First-principles data

[r2SCAN shifted to the HSE06 gap] La9In5S21 (R3): n_∞ = 2.52, high-frequency dielectric constant = 6.34, n at 589 nm = 2.67, long-wavelength birefringence = 0.014, optical birefringence at 589 nm = 0.011, Abbe no. = 13
[r2SCAN] V3Se4 (C2/m), neutral Se vacancy, site 4i at 0.11 0 0.45, Se-rich: formation enthalpy = 3.39 eV
[r2SCAN and r2SCAN+rVV10] Cs2GeSe3 (C2/m): high-frequency dielectric constant = 3.97, vibrational part of the static dielectric constant = 3.37, index of refraction = 1.99, Δn = 0.184, below-gap reflectance = 0.110, α_e = 26.3 Å³ per formula unit
[SevenNet-0 (machine-learned potential)] V2CuGe (Ama2): frequency of the lowest Γ-point optical mode (negative values denote imaginary frequencies) = 72.08 cm-1
[r2SCAN] Ca3Hf2TiAs6 (C2/m): ΔE_f = -1.29 eV per atom
[r2SCAN+U] CsNpWO6 (Imma): ΔE_hull = 42 meV atom⁻¹, ρ_calc = 6.87 g cm⁻³
[r2SCAN] Hf2Pt (I4/mmm): Hf 5d electron count per atom (filled states) = 3.0, Hf 5d-band center vs. E_F (occupied states) = -2.15 eV, Pt 5d electron count per atom (filled states) = 8.9, Pt 5d-band center vs. E_F (occupied states) = -4.13 eV
[r2SCAN+rVV10 with HSE06 band edges] I4/mmm VNi3(112) on Fm-3m GeTe(111) (remark: this method failed a lab check: a barrier's change between two metals on one substrate): electron injection barrier = 0.05 eV, hole injection barrier = 0.23 eV
[r2SCAN+U] V3O7 (C2/c): mean on-site force constant Φ_ii of V = 566 N/m, mean on-site force constant Φ_ii of O = 260 N/m
[PBEsol] La8Cu2Ag (C2/m): density of electronic states g(E) within roughly 0.4 eV on either side of the Fermi level = 1.102 states/eV per atom
[r2SCAN] GdRuO4 (C2/c): effective hole mass along a direction tilted 17° from the normal to the b–c plane = 6.7 m₀, effective hole mass along a direction tilted 17° from the c axis = 9.4 m₀, hole effective mass along the b axis = 11 m₀
[r2SCAN] Y3Zn9Ge2 (Immm): distance between nearest zinc atoms = 2.46 Å, shortest Zn–Ge bond length = 2.52 Å, shortest Y–Zn bond length = 3.05 Å
[HSE06] SrCa4Ag2 (P21/m): density of electronic states g(E) within roughly 0.4 eV on either side of the Fermi level = 0.688 states/eV per atom
[r2SCAN] Nb2OF4 (Im-3m) (remark: the magnetic order is undecided): max. atomic moment = 0.10 Bohr magnetons, saturation magnetization = 0.06 T, magnitude of the spin polarization at the Fermi level = 27 %
[r2SCAN+U+rVV10] Fe2(C2O4)(HPO4)2·2H2O (P-1): elastic stiffness C24 = 11.9 GPa, elastic stiffness C25 = 0.3 GPa, elastic stiffness C26 = -5.6 GPa, elastic stiffness C34 = 27.2 GPa, elastic stiffness C35 = -8.8 GPa, elastic stiffness C36 = 1.8 GPa
[Vashishta (force field)] wurtzite indium(III) phosphide, under +4.5% shear between [11-20] and [0001]: frequency of the lowest Γ-point optical mode (negative values denote imaginary frequencies) = 62.42 cm-1
[r2SCAN] Ca2ZnGa3 (Cm): ρ_calc = 4.73 g cm⁻³, decomposition energy ΔE_d (compound minus competing phases) = -1 meV atom⁻¹, cohesive energy (E_coh) = 2.91 eV per atom, Fermi-level density of states = 0.31 per eV per atom
[r2SCAN] Na2BeGeAs2 (P3m1): density of states effective mass for electrons = 0.83 m₀, effective conduction band density of states (300 K) = 1.9e+19 cm^-3, energy distance from the lowest conduction band to the next = 0.73 eV, hole effective mass = 0.65 m₀, DOS effective mass m*_DOS (holes) = 3.6 m₀, effective density of states for holes at room temperature = 1.7e+20 cm^-3
[PBEsol+DMFT] V2CrMoPt8 (Fmmm) (remark: not the ground state): max. long-lived d moment (PM state) = 2.066 Bohr magnetons, instantaneous d-shell moment (maximum over sites) = 2.847 Bohr magnetons, effective mass enhancement = 2.051
[PBEsol] SrZrTeO6 (P312): m_h* (harmonic average over directions) = 5.495 m₀, arithmetic mean of the Voigt and Reuss shear moduli = 41.95 GPa, VRH Young's modulus = 109.2 GPa, single-crystal elastic constant C11 = 208.4 GPa, single-crystal elastic constant C12 = 108.8 GPa
[r2SCAN] Ta2VB6 (P6/mmm): Drude plasma energy ħΩ_p = 6.14 eV, root-mean-square Fermi velocity = 6.60 ×10⁵ m/s, product of resistivity and mean free path = 9.53 ×10⁻¹⁶ Ω m², minimum unscreened plasma frequency = 5.71 eV, ω_p,max = 6.34 eV, resistivity scaling figure of merit ρλ for the best axis = 8.91 ×10⁻¹⁶ Ω m²
[r2SCAN] GdCuTeS (P21/c), 155Gd Mössbauer spectrum: Gd isomer shift relative to the SmPd3 source = 0.64 mm/s, Gd Mössbauer quadrupole coupling constant e²qQ = -4.41 mm/s, electric field gradient V_zz at Gd = -10.0 ×10²¹ V/m², EFG asymmetry parameter η at the Gd site = 0.66
[PBEsol] RhPt4Al5 (P4/m): volume per atom = 14.1 Å3/atom
[HSE06 + SOC] ordered ZnSiSb0.5As1.5 (C2), negative charge carriers (e⁻): largest ratio of power factor to scattering time at room temperature = 13 ×10¹⁰ W/(m K² s), largest ratio of power factor to scattering time at 600 K = 47 ×10¹⁰ W/(m K² s), largest ratio of power factor to scattering time at 900 K = 89 ×10¹⁰ W/(m K² s)